* tantalum disilicide in #12: SOGGA unit cell volume (12 atoms) 188.7 Å³
* KCNSe in Pbcm: DFT (PBEsol) unit cell volume 353.4 Å³, number of atoms in the cell 16, volume per atom 22.09 Å³
* AlBi₂Br₂Pd₃ in #119: PBE+D3(BJ) unit cell volume 365.5 Å³, number of atoms in the cell 16
* IIrLa₂ in #164: r²SCAN+rVV10 unit cell volume (Z = 1) 128.0 Å³, volume per atom 31.99 Å³
* Pd₅Rh₄ in #139: DFT (PBEsol) unit cell volume (18 atoms) 253.1 Å³
* Al₁₅C₁₆WZr₃₂ in #194: DFT (r2SCAN) unit cell volume 2212 Å³, number of formula units Z 2
* FeGeMn₄ in #65: DFT (r2SCAN) unit cell volume (Z = 2) 160.1 Å³
* AsHfSbZr in #186: DFT (PBEsol) unit cell volume 171.1 Å³, number of formula units Z 2